r²SCAN run on orthorhombic Sr4Sn3O10 (Pbca, orthorhombic) finished: magnetic moment per atom = 0.0 μ_B/atom
rev-vdW-DF2 run on CaAg6Ge2 (P4/mmm) finished: electronic density of states near the Fermi level (within about 0.2 eV) = 0.291 states/eV per atom
HSE06 run on zinc-blende cadmium telluride (F-43m, cubic) finished: calculated Eg (direct) = 1.49 eV, bandgap calculated with spin–orbit coupling (SOC) = 1.19 eV, theoretical density = 5.61 g/cc, energy above the convex hull of competing phases = -357 meV/atom; vs expt.: band gap 1.44 eV (298 K), band gap 1.5 eV (sphalerite, at Γ), density 5.9 g/cm³ (298 K)
LDA run on monoclinic ordered Mg0.5Zn0.5Hf2In3 (C2/m, monoclinic) finished: electronic density of states near the Fermi level (within about 0.4 eV) = 0.401 states/eV per atom
MS-PBEl run on TaW5Mo2 (I4/mmm), neutral Mo vacancy, 32-atom cell, from the pure elements (remark: doubtful: it includes the strain energy of another functional's geometry) finished: formation energy = 4.3 eV
LDA run on trigonal In4N2PSb (P3m1, trigonal), biaxially strained by -3% in the (0001) plane finished: minimum optical phonon frequency ω_min at the Γ point (imaginary modes negative) = 15.47 cm⁻¹
G0W0 from r²SCAN run on cubic SbTe3 (Im-3m, cubic) finished: inelastic lifetime τ of 2 eV electrons in the G0W0 approximation = 5.8 fs, inelastic mean free path of electrons at 2 eV from one-shot GW = 7.3 nm, inelastic mean free path of electrons at 5 eV from one-shot GW = 3.5 nm, G0W0 hole lifetime at 2 eV = 7.5 fs, inelastic mean free path (IMFP) of 2 eV holes from G₀W₀ = 8.1 nm
r²SCAN run on IrPdB (Fdd2), dilute Cu solute (remark: it replaces Pd) finished: E_sol at the solubility limit = -0.16 eV, solute relaxation volume = -2.0 Å³ per solute atom
r²SCAN run on monoclinic Sc3FeGa3 (C2/m, monoclinic) finished: magnetic moment per atom = 0.0 μ_B/atom
PBEsol+SOC run on tetragonal MnAu2 (I4/mmm, tetragonal), in the unit cell of TiAu2 finished: electronic density of states near the Fermi level (within about 0.2 eV) = 0.340 states/eV per atom, highest spin magnetic moment among all atomic sites = 3.832 μ_B, largest magnitude of the atomic orbital moment μL = 0.015 μ_B; vs expt.: unstrained MnAu2 (tetragonal, I4/mmm): ordered moment 3.04 μB (for Mn, 290 K)
r²SCAN+rVV10 run on Cs2AgAuCl6 (I4/mmm), at 300 K finished: single-grain lattice thermal conductivity κl (a axis, 100 nm grain) = 0.50 W m-1 K-1, lattice thermal conductivity κL of an individual 100 nm crystallite along the b axis = 0.50 W m-1 K-1, lattice thermal conductivity κL of an individual 100 nm crystallite along the c axis = 0.39 W m-1 K-1
r²SCAN run on triclinic CsGeTeS2 (P1, triclinic) finished: theoretical density = 3.656 g/cc, average nearest-neighbor distance ⟨dNN⟩ = 2.521 Å, cell parameter a = 7.218 Å, length of lattice vector b = 7.497 Å, lattice parameter c = 7.606 Å, average distance from the Ge site to the atoms in its nearest-neighbour shell = 2.450 Å